1. Ca₅PdIn₄ (P4/mmm): DFT-r2SCAN elastic constant (C11) 58.4 GPa, elastic constant (C12) 30.7 GPa, elastic constant (C13) 36.0 GPa, elastic constant (C33) 52.0 GPa, elastic constant (C44) 29.0 GPa, elastic constant (C66) 38.0 GPa
2. Bi₃CrO₇ (C222₁): r2SCAN+U elastic constant (C44) 76.3 GPa, elastic constant (C55) 65.3 GPa, elastic constant (C66) 54.9 GPa
3. niobium(V) oxynitride (C2/m): DFT-r2SCAN elastic constant (C44) 43.8 GPa, elastic constant (C55) 50.8 GPa, elastic constant (C66) 49.3 GPa, elastic constant (C15) 9.3 GPa, elastic constant (C25) -12.6 GPa, elastic constant (C35) -4.3 GPa
4. C4H8AgNO2S (P212121): r2SCAN+rVV10 elastic constant (C11) 48.5 GPa, elastic constant (C12) 35.0 GPa, elastic constant (C13) 9.9 GPa, elastic constant (C22) 51.9 GPa, elastic constant (C23) 17.0 GPa, elastic constant (C33) 19.6 GPa
5. Na₂LiAlH₆ (Fm3̄m): DFT-r2SCAN elastic constant (C11) 70.5 GPa, elastic constant (C12) 20.3 GPa, elastic constant (C44) 36.2 GPa
6. Tm₄Ni₁₃C₄ (Cmmm): DFT-r2SCAN elastic constant (C44) 61.6 GPa, elastic constant (C55) 58.7 GPa, elastic constant (C66) 87.7 GPa
7. BaMg₂V₂O₈ (R3̄): DFT-r2SCAN elastic constant (C15) 5.4 GPa
8. Bi₂O₂(C₄O₄) (C2/m): r2SCAN+rVV10 elastic constant (C44) 14.4 GPa, elastic constant (C55) 23.8 GPa, elastic constant (C66) 16.6 GPa, elastic constant (C15) 5.5 GPa, elastic constant (C25) 19.9 GPa, elastic constant (C35) 13.6 GPa
9. Re₂O₅(SO₄)₂ (Pba2): r2SCAN+rVV10 and r2SCAN elastic constant (C44) 21.1 GPa, elastic constant (C55) 15.8 GPa, elastic constant (C66) 40.0 GPa
10. SrCa₂WN₄ (Pmn2₁): DFT-r2SCAN elastic constant (C11) 142 GPa, elastic constant (C12) 97.9 GPa, elastic constant (C13) 80.7 GPa, elastic constant (C22) 123 GPa, elastic constant (C23) 62.5 GPa, elastic constant (C33) 82.4 GPa
11. Sr3InO (C2/c): r2SCAN+rVV10 elastic constant (C11) 54.6 GPa, elastic constant (C12) 19.2 GPa, elastic constant (C13) 13.2 GPa, elastic constant (C22) 37.0 GPa, elastic constant (C23) 20.7 GPa, elastic constant (C33) 65.6 GPa
12. CaPdGa₂Si (Cmcm): DFT-r2SCAN elastic constant (C11) 112 GPa, elastic constant (C12) 80.6 GPa, elastic constant (C13) 69.3 GPa, elastic constant (C22) 136 GPa, elastic constant (C23) 48.1 GPa, elastic constant (C33) 138 GPa